| Crystal | Space group | System | Theory | Heat of solution of iridium on the vanadium sublattice [eV] | ΔH_sol(Ir on V site) at saturation [eV] | Change in supercell volume on replacing one vanadium atom with iridium [Å^3] |
|---|---|---|---|---|---|---|
| beta-V2N | P-31m | dilute Ir solute | DFT-PBEsol | 2.12 | 2.61 | 2.5 |